DFT results

Crystal	Space group	System	Functional	Median heat-carrier MFP [nm]	Median group velocity of heat-carrying phonons [km/s]	Thermal-conductivity-weighted median phonon lifetime [ps]
CoTiTeO6	P-31c	at 300 K	r2SCAN+U	34	3.3	8.8